Simulation summary

SrGa2Sn4 (Cm), element: Sr | PET-MAD, harmonic (on a structure that the potential relaxed and DFT didn't) | upper-to-lower edge frequency ratio of the lowest phonon band gap (machine-learning potential, 1 if no gap) 1 | MLIP zero-point energy E_ZPE 22.2 meV per atom | vibrational contribution to the entropy at T = 298 K (ML potential) 299.6 J/(mol K) | harmonic heat capacity at 298 K by a learned potential 168.7 J/(mol K) | average vibrational frequency of Sr from a machine-learning potential 78 1/cm | single-axis rms vibrational amplitude of strontium at 298 K with a machine learning interatomic potential 0.140 Å